DFT results

At the PBE+D3 level, Bi3(TeO6)(BO3) (P6_3, hexagonal) shows a unit cell volume (28 atoms) of 395.4 Å³. At the r²SCAN level, Ra3Mo2O5N2 (I4/mmm, tetragonal) shows a unit cell volume of 385.4 Å³, a number of atoms in the cell of 24 and a volume per atom of 16.06 Å³. At the HSE06 level, YRhPb (P4/nmm, tetragonal) shows a unit cell volume (Z = 2) of 138.0 Å³. According to MACE-MPA-0+D3(BJ) (machine-learned potential), HfSn3S8 (C2/m) has a unit cell volume (24 atoms) of 529.4 Å³ and a volume per atom of 22.06 Å³. At the OFR2 level, VMnPd6 (P4/mmm, tetragonal) shows a unit cell volume (8 atoms) of 114.0 Å³. According to MS2, zinc-blende AlN has a unit cell volume of 83.12 Å³ and a number of atoms in the cell of 8. At the PBEsol level, In2CO (P3m1, trigonal) shows a unit cell volume (Z = 1) of 65.03 Å³ and a volume per atom of 16.26 Å³. According to PBEsol, Nb3AlC2 (P6_3/mmc, hexagonal) has a unit cell volume of 158.0 Å³ and a number of formula units Z of 2. At the HSE06+D3(BJ) level, Sn2H2Cl4 (P2_1/c, monoclinic) shows a unit cell volume (Z = 2) of 398.8 Å³ and a volume per atom of 24.92 Å³. According to PET-OMat-S (machine-learned potential), Fe2O3 (R-3c, rhombohedral) has a unit cell volume (hexagonal axes, Z = 6) of 318.8 Å³. According to PBEsol, η-AuSn4 (Ccce, orthorhombic) has a unit cell volume (Z = 4) of 498.0 Å³. According to HSE06+D3(BJ), BiP3O4F4 (P1, triclinic) has a unit cell volume of 186.2 Å³ and a number of formula units Z of 1. According to r²SCAN, MgScIr2Ga2 (P-3m1, trigonal) has a unit cell volume of 94.53 Å³ and a number of atoms in the cell of 6. At the PBE+D3(BJ) level, CdI2 (R-3m) shows a unit cell volume (hexagonal axes, Z = 3) of 320.5 Å³. According to PBEsol, ordered Sn1.5Si1.5N4 (P-6, hexagonal) has a unit cell volume (14 atoms) of 183.2 Å³. According to r2SCAN+U, Ni2MoO6 (Pbcn, orthorhombic) has a unit cell volume of 354.2 Å³ and a number of atoms in the cell of 36. According to r²SCAN, Ba2Ag4AuGa3 (P-4m2) has a unit cell volume of 237.8 Å³ and a number of formula units Z of 1. At the r2SCAN+D3(BJ) level, BaAs2O4 (R-3m, rhombohedral) shows a unit cell volume (hexagonal axes) of 352.9 Å³ and a number of atoms in the cell of 21. According to r²SCAN, Pt2AuSe6 (C2/m) has a unit cell volume (Z = 2) of 392.9 Å³. At the PBEsol level, La2NiTiO6 (R-3, rhombohedral) (remark: not the ground state) shows a unit cell volume (hexagonal axes) of 352.5 Å³, a number of formula units Z of 3 and a volume per atom of 11.75 Å³. At the HSE06+D3(BJ) level, Sc3VO4Cl4 (Fmm2) shows a unit cell volume (Z = 4) of 837.5 Å³ and a volume per atom of 17.45 Å³. At the HSE06 level, BaCaCdSb2 (Cmc2_1, orthorhombic) shows a unit cell volume of 668.4 Å³ and a number of atoms in the cell of 20. According to PBEsol, GeSi2N4 (I-42d, tetragonal) has a unit cell volume of 284.1 Å³ and a number of formula units Z of 4. At the PET-OMAD-S (machine-learned potential) level, CuSiSbS (R3m, rhombohedral) shows a unit cell volume (hexagonal axes) of 255.1 Å³, a number of atoms in the cell of 12 and a volume per atom of 21.26 Å³.